Computed values

ScPdSi (Pnma); r2SCAN; shear modulus 52.2 GPa; Young's modulus 139 GPa; Poisson ratio 0.33; density 6.01 g/cm³; hydrostatic bulk modulus 132 GPa; universal anisotropy index 1.4
K₅AuP₂ (P6₃/mmc); r2SCAN+rVV10 with HSE06 band edges; p type limit above valence band 0.21 eV
Ba₂NiPtGe₆ (Amm2); MACE-MPA-0 (machine-learned potential); volume 21.6 Å³/atom
Ba₂HgB₂S₆ (C2/m); r2SCAN; electron density of states mass 1.3 m_e; effective density of conduction states at 300 K 3.8e+19 per cm³; distance to the next conduction band 1.66 eV; hole mass 0.66 m_e; hole density of states mass 1.9 m_e; effective density of valence states at 300 K 6.5e+19 per cm³
Dy₂CuGe₆ (Amm2); r2SCAN; states at the Fermi level per eV per atom of its element (Dy 5d) 0.28; states at the Fermi level per eV per atom of its element (Cu 3d) 0.066; states at the Fermi level per eV per atom of its element (Ge 4s) 0.024; states at the Fermi level per eV per atom of its element (Ge 4p) 0.17
TiI₂Cl (Amm2); r2SCAN+U+rVV10; energy of formation -1.22 eV/atom
ScAgAl (P6̄m2); r2SCAN; absorption of a small sphere in water (400 to 700 nm) 23 μm²/μm³; absorption of a small sphere in water (700 to 1350 nm) 4.9 μm²/μm³
Ca3Ga2Ge4 (C2/m); r2SCAN; resistivity times mean free path along worst axis 491 ×10⁻¹⁶ Ω m²
MoMn₈Ru₃ (P3m1); r2SCAN; mean Bader basin volume (Mo) 15.4 Å³; mean Bader basin volume (Mn) 11.0 Å³; mean Bader basin volume (Ru) 17.1 Å³
La₂MgAg (P4/mmm); r2SCAN; resistivity times mean free path along worst axis 20.6 ×10⁻¹⁶ Ω m²
Zn3As2 (P42/nmc); r2SCAN shifted to the HSE06 gap; computed onset above band gap 0.54 eV; onset of direct absorption at 10 per μm 1.91 eV; direct absorption at 589 nm 24 per μm; efficiency of an ideal solar cell 0.5 μm thick by direct absorption 13.3 %
Y2NiSn3 (Cm); r2SCAN; bulk modulus 78 GPa